Calculations on cubic silicon(110) deposited on tetragonal Ga<sub>2</sub>AsP(112) [zincblende (110)], lattice match 2 with DFT-HSE06 (remark: not checked against measurements) yield a valence offset (film less substrate) of 0.00 eV and a conduction offset (film less substrate) of -0.64 eV.
With r²SCAN + spin-orbit coupling, we obtain for Ba<sub>4</sub>Bi<sub>2</sub>O (space group P2<sub>1</sub>/m) (remark: The undoped crystal's own electrons and holes change the coefficient by 10 μV/K or more up to 10¹⁸ per cm³ at 600 K and up to 10¹⁹ at 900 K, and the second set's often at heavier doping and lower temperature too. Those values hang on the gap, and on giving electrons and holes the same relaxation time. r2SCAN usually makes a gap too narrow. HSE06 gives these bands a gap of 0.61 eV) a undoped conductivity over relaxation time (300 K) of 6.1e-06 ×10¹⁸ per Ω m s, a undoped conductivity over relaxation time (600 K) of 0.0079 ×10¹⁸ per Ω m s and a undoped conductivity over relaxation time (900 K) of 0.11 ×10¹⁸ per Ω m s.